Computed values

Within LDA, MoGaN2 (space group P3m1) is found to have a volume of the conventional unit cell of 45.07 Å³ and a number of formula units Z of 1.